Simulation summary

## NaAc2FeO6 (space group Fm-3m)
r2SCAN results
remark: not the ground state
volume of the unit cell: 501.0 Å³
number of formula units Z: 4